Calculated properties

Q: What does HSE06 give for La4Ni3Pt3Mn2Si8 (C2) (remark: another spin order may be lower)?
A: The magnetic moment per formula unit is 8.11 μB.

Q: What does r2SCAN give for NaCuZnTe2 (P3m1)?
A: The total spin moment per formula unit is 0.00 μB.